Simulation summary

- CsAtCl$_2$ (R$\bar{3}$m): r²SCAN+rVV10 energy above the convex hull 0.0 meV atom⁻¹, density 4.85 g cm⁻³, ΔE$_f$ with SOC -1.434 eV atom⁻¹
- KAl2(PO4)2F·4H2O (Pba2): r²SCAN+rVV10 energy above the convex hull 0.0 meV atom⁻¹, cohesive energy 4.77 eV atom⁻¹, density 2.53 g cm⁻³ [observed: density = 2.44 g/cm³ (orthorhombic)]
- AgTl$_5$I$_6$ (C2/m): r²SCAN+rVV10 energy above the convex hull 43 meV atom⁻¹, cohesive energy 2.59 eV atom⁻¹, density 6.71 g cm⁻³, ΔE$_f$ with SOC -0.544 eV atom⁻¹
- TaGaLi$_4$O$_6$ (C2): DFT (r2SCAN) energy above the convex hull 40 meV atom⁻¹, cohesive energy 5.35 eV atom⁻¹, density 5.68 g cm⁻³, ΔE$_f$ with SOC -2.505 eV atom⁻¹
- Sc$_2$DyK$_3$Te$_6$ (C2/m): r²SCAN+rVV10 (remark: 4f levels left out) energy above the convex hull 5 meV atom⁻¹, density 4.77 g cm⁻³, ΔE$_f$ with SOC -1.525 eV atom⁻¹
- BaAu2GeSeS3 (P1): r²SCAN+rVV10 energy above the convex hull 32 meV atom⁻¹, cohesive energy 4.06 eV atom⁻¹, density 6.37 g cm⁻³, ΔE$_f$ with SOC -0.823 eV atom⁻¹
- GeSi$_2$S$_6$ (C2/c): DFT (r2SCAN) energy above the convex hull 64 meV atom⁻¹, cohesive energy 4.01 eV atom⁻¹, density 2.59 g cm⁻³
- VAg$_3$S$_4$ (Pmn2$_1$): DFT (r2SCAN) energy above the convex hull 0.0 meV atom⁻¹, cohesive energy 3.63 eV atom⁻¹, density 4.73 g cm⁻³
- C$_{17}$H$_{18}$N$_2$O$_2$ (P$\bar{1}$): r²SCAN+rVV10 energy above the convex hull 151 meV atom⁻¹, cohesive energy 4.99 eV atom⁻¹, density 1.36 g cm⁻³
- TaBiCa$_2$O$_6$ (R$\bar{3}$): DFT (r2SCAN) energy above the convex hull 81 meV atom⁻¹, cohesive energy 5.89 eV atom⁻¹, density 6.68 g cm⁻³, ΔE$_f$ with SOC -2.695 eV atom⁻¹
- Na$_4$UO$_{11}$C$_3$ (P$\bar{3}$c1): DFT (r2SCAN) energy above the convex hull 0.0 meV atom⁻¹, cohesive energy 5.52 eV atom⁻¹, density 3.74 g cm⁻³, ΔE$_f$ with SOC -2.169 eV atom⁻¹ [observed: Na4UO11C3 (čejkaite): density = 3.766 g/cm³ (X-ray density)]
- NaK$_2$Sb (P6$_3$/mmc): r²SCAN+rVV10 energy above the convex hull 0.0 meV atom⁻¹, cohesive energy 2.02 eV atom⁻¹, density 2.51 g cm⁻³, ΔE$_f$ with SOC -0.582 eV atom⁻¹